copper(II) tungstate (CuWO4) (P-1) / DFT (r2SCAN) / isochoric heat capacity (50 K): 19.8 J/(mol K) / isochoric heat capacity (100 K): 48.6 J/(mol K) / isochoric heat capacity (200 K): 88.8 J/(mol K) / isochoric heat capacity (298 K): 111.0 J/(mol K) / isochoric heat capacity (600 K): 136.2 J/(mol K) / isochoric heat capacity (1000 K): 144.6 J/(mol K)
MgGeF4 (C2) / r²SCAN+rVV10 / isochoric heat capacity (50 K): 27.6 J/(mol K) / isochoric heat capacity (100 K): 61.8 J/(mol K) / isochoric heat capacity (200 K): 105.6 J/(mol K) / isochoric heat capacity (298 K): 125.4 J/(mol K) / isochoric heat capacity (600 K): 142.8 J/(mol K) / isochoric heat capacity (1000 K): 147.0 J/(mol K)
CsFeI3 (C2/c) / r²SCAN+U+rVV10 / isochoric heat capacity (50 K): 84.5 J/(mol K) / isochoric heat capacity (100 K): 110.5 J/(mol K) / isochoric heat capacity (200 K): 121.0 J/(mol K) / isochoric heat capacity (298 K): 123.0 J/(mol K) / isochoric heat capacity (600 K): 124.5 J/(mol K) / isochoric heat capacity (1000 K): 124.5 J/(mol K)
gamma-C2S (Ca2SiO4) (Pnma) / DFT (r2SCAN) / isochoric heat capacity (50 K): 13.3 J/(mol K) / isochoric heat capacity (100 K): 47.6 J/(mol K) / isochoric heat capacity (200 K): 97.3 J/(mol K) / isochoric heat capacity (298 K): 125.3 J/(mol K) / isochoric heat capacity (600 K): 157.5 J/(mol K) / isochoric heat capacity (1000 K): 168.0 J/(mol K) [experiment: heat capacity 126.8 J/(mol K) (γ, 298 K)]
tetragonal tribasic sodium phosphate (Na3PO4) / DFT (r2SCAN) / isochoric heat capacity (50 K): 27.2 J/(mol K) / isochoric heat capacity (100 K): 75.2 J/(mol K) / isochoric heat capacity (200 K): 123.2 J/(mol K) / isochoric heat capacity (298 K): 148.0 J/(mol K) / isochoric heat capacity (600 K): 180.0 J/(mol K) / isochoric heat capacity (1000 K): 191.2 J/(mol K) [experiment: heat capacity 150 J/(mol K) (298 K)]
RhVO4 (Cmcm) / DFT (r2SCAN) / isochoric heat capacity (50 K): 10.2 J/(mol K) / isochoric heat capacity (100 K): 36.6 J/(mol K) / isochoric heat capacity (200 K): 80.4 J/(mol K) / isochoric heat capacity (298 K): 105.6 J/(mol K) / isochoric heat capacity (600 K): 134.4 J/(mol K) / isochoric heat capacity (1000 K): 144.0 J/(mol K)
Na2ZnPt2O6 (C2/m) / DFT (r2SCAN) / isochoric heat capacity (50 K): 32 J/(mol K) / isochoric heat capacity (100 K): 87 J/(mol K) / isochoric heat capacity (200 K): 168 J/(mol K) / isochoric heat capacity (298 K): 212 J/(mol K) / isochoric heat capacity (600 K): 256 J/(mol K) / isochoric heat capacity (1000 K): 267 J/(mol K)
CuFeV2O7 (C2) / r²SCAN+U / isochoric heat capacity (50 K): 42 J/(mol K) / isochoric heat capacity (100 K): 97 J/(mol K) / isochoric heat capacity (200 K): 168 J/(mol K) / isochoric heat capacity (298 K): 207 J/(mol K) / isochoric heat capacity (600 K): 252 J/(mol K) / isochoric heat capacity (1000 K): 265 J/(mol K)
ordered Cd0.75Zn0.25Te (I-42m) / r²SCAN+rVV10 / isochoric heat capacity (50 K): 25.2 J/(mol K) / isochoric heat capacity (100 K): 39.8 J/(mol K) / isochoric heat capacity (200 K): 47.0 J/(mol K) / isochoric heat capacity (298 K): 48.6 J/(mol K) / isochoric heat capacity (600 K): 49.6 J/(mol K) / isochoric heat capacity (1000 K): 49.8 J/(mol K)
CoAs2O4 (P42/m) / r²SCAN+U / isochoric heat capacity (50 K): 25.9 J/(mol K) / isochoric heat capacity (100 K): 61.6 J/(mol K) / isochoric heat capacity (200 K): 109.9 J/(mol K) / isochoric heat capacity (298 K): 135.8 J/(mol K) / isochoric heat capacity (600 K): 162.4 J/(mol K) / isochoric heat capacity (1000 K): 170.1 J/(mol K)
InTaO4 (C2/m) / DFT (r2SCAN) / isochoric heat capacity (50 K): 19.2 J/(mol K) / isochoric heat capacity (100 K): 51.6 J/(mol K) / isochoric heat capacity (200 K): 93.0 J/(mol K) / isochoric heat capacity (298 K): 114.0 J/(mol K) / isochoric heat capacity (600 K): 138.0 J/(mol K) / isochoric heat capacity (1000 K): 145.2 J/(mol K)
BaPd2P2 (P4/mmm) / DFT (r2SCAN) / isochoric heat capacity (50 K): 48.5 J/(mol K) / isochoric heat capacity (100 K): 82.5 J/(mol K) / isochoric heat capacity (200 K): 109.5 J/(mol K) / isochoric heat capacity (298 K): 117.0 J/(mol K) / isochoric heat capacity (600 K): 122.5 J/(mol K) / isochoric heat capacity (1000 K): 124.0 J/(mol K)
Ac2GeCl2 (P-3m1) / r²SCAN+rVV10 / isochoric heat capacity (50 K): 55.0 J/(mol K) / isochoric heat capacity (100 K): 95.5 J/(mol K) / isochoric heat capacity (200 K): 116.0 J/(mol K) / isochoric heat capacity (298 K): 120.5 J/(mol K) / isochoric heat capacity (600 K): 123.5 J/(mol K) / isochoric heat capacity (1000 K): 124.5 J/(mol K)
Gd2HfO5 (Cmcm) / DFT (r2SCAN) / isochoric heat capacity (50 K): 31.2 J/(mol K) / isochoric heat capacity (100 K): 75.2 J/(mol K) / isochoric heat capacity (200 K): 132.8 J/(mol K) / isochoric heat capacity (298 K): 160.8 J/(mol K) / isochoric heat capacity (600 K): 188.0 J/(mol K) / isochoric heat capacity (1000 K): 195.2 J/(mol K)
alpha-iron tetraphosphide (FeP4) / DFT (r2SCAN) / isochoric heat capacity (50 K): 5.0 J/(mol K) / isochoric heat capacity (100 K): 30.5 J/(mol K) / isochoric heat capacity (200 K): 77.5 J/(mol K) / isochoric heat capacity (298 K): 99.0 J/(mol K) / isochoric heat capacity (600 K): 117.5 J/(mol K) / isochoric heat capacity (1000 K): 122.0 J/(mol K)
Sr2ZnP2 (Ibam) / r²SCAN+rVV10 / isochoric heat capacity (50 K): 38.0 J/(mol K) / isochoric heat capacity (100 K): 80.5 J/(mol K) / isochoric heat capacity (200 K): 109.5 J/(mol K) / isochoric heat capacity (298 K): 117.5 J/(mol K) / isochoric heat capacity (600 K): 123.0 J/(mol K) / isochoric heat capacity (1000 K): 124.0 J/(mol K)
La4MnOS6 (P63mc) / DFT (r2SCAN) / isochoric heat capacity (50 K): 85 J/(mol K) / isochoric heat capacity (100 K): 179 J/(mol K) / isochoric heat capacity (200 K): 254 J/(mol K) / isochoric heat capacity (298 K): 277 J/(mol K) / isochoric heat capacity (600 K): 294 J/(mol K) / isochoric heat capacity (1000 K): 298 J/(mol K)
BaIn2Se4 (I422) / r²SCAN+rVV10 / isochoric heat capacity (50 K): 81.2 J/(mol K) / isochoric heat capacity (100 K): 132.3 J/(mol K) / isochoric heat capacity (200 K): 161.0 J/(mol K) / isochoric heat capacity (298 K): 168.0 J/(mol K) / isochoric heat capacity (600 K): 172.9 J/(mol K) / isochoric heat capacity (1000 K): 174.3 J/(mol K)
La3FeO7 (Cmcm) / r²SCAN+U / isochoric heat capacity (50 K): 46 J/(mol K) / isochoric heat capacity (100 K): 106 J/(mol K) / isochoric heat capacity (200 K): 190 J/(mol K) / isochoric heat capacity (298 K): 229 J/(mol K) / isochoric heat capacity (600 K): 262 J/(mol K) / isochoric heat capacity (1000 K): 270 J/(mol K)
NiGeO3 (R-3) / r²SCAN+U / isochoric heat capacity (50 K): 6.5 J/(mol K) / isochoric heat capacity (100 K): 28.0 J/(mol K) / isochoric heat capacity (200 K): 67.0 J/(mol K) / isochoric heat capacity (298 K): 90.0 J/(mol K) / isochoric heat capacity (600 K): 114.0 J/(mol K) / isochoric heat capacity (1000 K): 120.5 J/(mol K)
SrCo2(AsO4)2 (R-3) / r²SCAN+U / isochoric heat capacity (50 K): 48 J/(mol K) / isochoric heat capacity (100 K): 113 J/(mol K) / isochoric heat capacity (200 K): 198 J/(mol K) / isochoric heat capacity (298 K): 244 J/(mol K) / isochoric heat capacity (600 K): 298 J/(mol K) / isochoric heat capacity (1000 K): 313 J/(mol K)
Cs2LiRuCl6 (P-3m1) / r²SCAN+rVV10 / isochoric heat capacity (50 K): 91 J/(mol K) / isochoric heat capacity (100 K): 163 J/(mol K) / isochoric heat capacity (200 K): 218 J/(mol K) / isochoric heat capacity (298 K): 234 J/(mol K) / isochoric heat capacity (600 K): 245 J/(mol K) / isochoric heat capacity (1000 K): 248 J/(mol K)
NaDyNiWO6 (P2_1) / r²SCAN+U / isochoric heat capacity (50 K): 30 J/(mol K) / isochoric heat capacity (100 K): 84 J/(mol K) / isochoric heat capacity (200 K): 156 J/(mol K) / isochoric heat capacity (298 K): 194 J/(mol K) / isochoric heat capacity (600 K): 232 J/(mol K) / isochoric heat capacity (1000 K): 243 J/(mol K)
FeZr6Cl14 (Cmce) / r²SCAN+rVV10 / isochoric heat capacity (50 K): 132 J/(mol K) / isochoric heat capacity (100 K): 298 J/(mol K) / isochoric heat capacity (200 K): 441 J/(mol K) / isochoric heat capacity (298 K): 483 J/(mol K) / isochoric heat capacity (600 K): 512 J/(mol K) / isochoric heat capacity (1000 K): 521 J/(mol K)